Compound; Space group; System; Functional; Remark; Result
CdBiS2Br; C2/m; -; HSE06; -; calculated minimum direct energy gap 2.580 eV
ScRhTe; F-43m; -; HSE06; -; "calculated minimum direct band gap 0.99 eV; calculated band gap including spin-orbit coupling 0.91 eV; calculated minimum direct band gap with spin-orbit coupling 0.91 eV"
In2GaAlSbAs2P; Cm; -; PBEsol; -; "G_VRH 30.95 GPa; VRH Young's modulus 79.14 GPa; frequency of the highest optical mode at Γ in the computed cell 352.5 cm⁻¹; ΔH_mix relative to In2GaAlAs3P (Cm) and In2GaAlSb3P (Cm) 18.76 meV per atom; Hill-averaged Poisson ratio 0.278; empirical Vickers hardness estimate 4.674 GPa"
CsHoCoSe3; Cmcm; absolute temperature 600 K; r²SCAN+rVV10; -; "median speed of heat-carrying phonons along the lowest-κ direction 1.1 km s⁻¹; median relaxation time τ of the heat carriers in the most thermally resistive direction 8.9 ps"
CaPdGa2Sn; I4mm; -; PET-OMat-S (machine-learned potential); -; "G_VRH 20.64 GPa; VRH Young's modulus 55.51 GPa; c11 75.39 GPa; c12 38.46 GPa; c13 57.20 GPa; c33 104.8 GPa"
CsPrMgCd2S5; P3m1; -; r²SCAN; -; volume 27.4 Å³ per atom
Hf4N3; R3m; -; r²SCAN; -; magnetization M 0.10 Bohr magnetons per atom
FeIr2Zn; P4/mmm; -; r²SCAN; -; "nearest-neighbour bond length d(Fe–Ir) 2.58 angstrom; nearest-neighbour bond length d(Ir–Zn) 2.61 angstrom"
BiSc2O2; I4/mmm; -; r²SCAN; -; "position of the reflectivity dip 650 nm; R_min at the reflectivity dip 23 %"
Mn3Fe2IrSi6; C2/m; -; PBEsol; -; ΔHf -0.55 eV/atom
C16H24N6O8; P-1; -; r²SCAN+rVV10; -; "stiffness coefficient c45 12.1 GPa; stiffness coefficient c46 8.2 GPa; stiffness coefficient c56 7.6 GPa"
Au(111) (Fm-3m)/CaF2(111) (Fm-3m); -; -; r²SCAN+rVV10; -; "shortest nearest-neighbor distance across the interface 2.81 angstrom; interface dipole potential step ΔV 0.528 eV"
Nb5C4N; C2/m; -; r²SCAN; -; "α²F-weighted log-average phonon energy from r2SCAN 22.4 meV; λL (clean limit) 49 nm; ξ_clean (r²SCAN) 18 nm; relative width of the superconducting gap distribution on the Fermi surface (r2SCAN functional) 25 %; r2SCAN-calculated λ × mean-squared phonon energy 1381 meV²"
R-3m PdCoO2(01-12) on P-4m2 InGaAs2(100) [zincblende (110)]; -; -; r²SCAN+rVV10 with HSE06 band edges; this method failed a lab check: a barrier's change between two metals on one substrate; "Schottky barrier Φn 0.31 eV; Schottky barrier Φp 0.25 eV"
PrIr2Zn4; P4_2/mnm; neutral vacant Pr site (Va_Pr), under praseodymium-rich conditions; r²SCAN; -; formation energy E_f 4.78 eV
zircon-type thorium germanate; -; absolute temperature 300 K; r²SCAN; -; "median free path of the heat carriers 56 nm; median speed of heat-carrying phonons 2.8 km s⁻¹; median relaxation time of heat-carrying phonons 18 ps"
ordered K0.25Rb0.75I; Cmmm; -; LDA; -; calculated minimum direct energy gap 3.758 eV
BaCuSi2P3; P2_1/m; -; r²SCAN; -; "hull distance 8 meV per atom; E_coh 4.22 eV/atom; density 3.80 g/cm^3"
BiAlTeO6; P312; -; r²SCAN; -; "shear modulus μ 77.2 GPa; Young's modulus E 199 GPa; Poisson ratio 0.29; density 6.81 g/cm^3; bulk modulus (K) 152 GPa; universal anisotropy 0.67"
BaZrO3(110) (Pm-3m)/Ge(110) (Fd-3m), coincidence cell 2; -; -; r²SCAN+rVV10; -; "separation work 1.30 J m-2; shortest nearest-neighbor distance across the interface 1.89 angstrom; interface dipole potential step ΔV -1.03 eV"
Al0.5Ga0.5N/Al0.625Ga0.375N interface on a (0001) Al0.5Ga0.5N substrate; -; -; HSE06+SOC; this method failed a lab check: barrier for holes; VBM of Al0.5Ga0.5N relative to Al0.625Ga0.375N 0.073 eV
Cr(NH3)4(OH)Cl2·2H2O; P-1; -; r²SCAN+U+rVV10; -; "hull distance 6 meV per atom; density 1.74 g/cm^3"
ZnBe2S3; Fdd2; -; r²SCAN; -; "shear modulus μ 55 GPa; Young's modulus E 138 GPa"
HgP2; Pna21; S on P's site, site 4a at 0.01 0.73 0.15, in the growth that favours it most; r²SCAN with HSE06 band edges; -; defect formation energy at mid-gap 0.71 eV
ScMg2Au3(11-20); P-3m1; -; r²SCAN; -; vacuum work function 3.93 eV
HfCuGe; I4/mmm; -; r²SCAN; -; "averaged Hf self-IFC 185 N/m; averaged Cu self-IFC 90 N/m; averaged Ge self-IFC 183 N/m"
Cs2B12Cl12; Fm-3; -; r²SCAN+rVV10; -; "hull distance 0.0 meV per atom; E_coh 4.69 eV/atom; density 2.18 g/cm^3"
Co2Fe; C2/c; uniaxially strained by +2.4% along [010], zero transverse strain; vdW-DF2; -; "electronic density of states near the Fermi level (within about 0.2 eV) 0.980 states/eV per atom; spin polarization near EF -66.84 %; max. atomic spin moment ms 2.594 μ_B"
YSbO2S; P2_1/m; -; r²SCAN; -; "stiffness coefficient c11 108 GPa; stiffness coefficient c12 56.7 GPa; stiffness coefficient c13 43.1 GPa; stiffness coefficient c22 154 GPa; stiffness coefficient c23 66.3 GPa; stiffness coefficient c33 137 GPa"
Ge2Sb2Se5; P-3m1; -; HSE06+SOC; -; "thermopower S (undoped, T = 300 K) -24 μV/K; thermopower S (undoped, T = 600 K) 36 μV/K"
Ba2CaSeO6(110); Fm-3m; thickness t = 8.7 Å; r²SCAN; -; surface energy per unit area 1.34 J m-2
Li2PbSnS2Se2; P-421m; -; PET-OMat-S (machine-learned potential); -; ΔHf -0.79 eV/atom